Calculated properties

With r2SCAN, we obtain for Dy3 S6 Sm1 (#11) (remark: 4f levels left out) a hull distance of 0.0 meV atom⁻¹ and a volumetric mass density of 5.88 g/cc.
With r2SCAN, we obtain for ordered YGe0.5Si0.5 (#11) a Ge-site V_zz of -8.25 ×10²¹ V/m², a germanium electric field gradient (EFG) asymmetry parameter of 0.38, an unsigned quadrupole coupling constant (QCC) of Ge of 39.1 MHz, a highest nuclear quadrupole resonance frequency of germanium of 6.44 MHz, a Si-site V_zz of -3.54 ×10²¹ V/m² and a silicon electric field gradient (EFG) asymmetry parameter of 0.36.